formula, symmetry, system, method, remark, result
MgV4O10, Amm2, -, r²SCAN+U and HSE06, -, high-frequency relative permittivity 3.61; ionic dielectric constant 7.08; real part of the refractive index 1.90; n_max − n_min 0.270; R (below Eg) 0.097; high-frequency polarizability α∞ 22.5 Å³ per formula unit
lithium silver gallium oxide LiAgGa2O4, P-3m1, zinc incorporated on the gallium sublattice, "r²SCAN, against HSE06's band edges", -, acceptor transition level of the dopant relative to the valence-band maximum 0.56 eV; depth ΔE of the deepest defect level from the closer of Ec and Ev 0.56 eV
Co4CuAl5 intermetallic, P4/mmm, -, r2SCAN meta-GGA, -, bulk modulus K 169 GPa
zirconium gallium nitride Zr3GaN, Cmcm, -, r2SCAN meta-GGA, -, ⟨ε2^inter⟩ (800–2500 nm) 21
Na2Ba2B10O17(OH)2, C2, valence-band holes, r²SCAN+SOC, "The holes are so heavy that they may hop rather than move in bands, which the calculation assumes", "Seebeck coefficient (1e+18 cm⁻³ doping, 900 K) 766 uV/K; Seebeck coefficient (1e+19 cm⁻³ doping, 900 K) 568 uV/K; Seebeck coefficient (1e+20 cm⁻³ doping, 900 K) 369 uV/K; Seebeck coefficient (1e+21 cm⁻³ doping, 900 K) 163 uV/K"
Y(OH)2I, P2_1/m, -, r²SCAN+rVV10, -, energy above hull (E_hull) 2 meV per atom; cohesive energy (E_coh) 4.77 eV/atom; crystal density 4.86 g/cm3; spin-orbit-corrected formation energy per atom -2.070 eV/atom
tetragonal YSi2(001)/tetragonal ZnSnAs2(110) stack, -, -, r²SCAN+rVV10, this method failed a lab check: work of separation, work of separation (WoS) 1.04 J/m2
MgNi2Zn3 intermetallic, P6/mmm, in the MgPd2Zn3 lattice, r2SCAN meta-GGA, -, average DOS within approximately ±0.2 eV of the Fermi level 0.431 states/eV per atom; largest atomic spin magnetic moment 0.000 μB
cubic Fe4N(110)/perovskite YScO3(100), -, -, r²SCAN+rVV10 with HSE06 band edges, this method failed a lab check: a barrier's change between two metals on one substrate, n-type Schottky barrier height 3.04 eV; p-type Schottky barrier height 3.26 eV
Sc2SnN, R-3m, "(11-20) surface, 4.9 Å film", optB88-vdW, -, average DOS within approximately ±0.2 eV of the Fermi level 1.060 states/eV per atom
Ag2AuGa, P4/mmm, -, r2SCAN meta-GGA, -, heat of formation -0.04 eV/atom
bismuth scandium oxide BiScO4, Cmmm, -, r2SCAN meta-GGA, -, bulk modulus K 166 GPa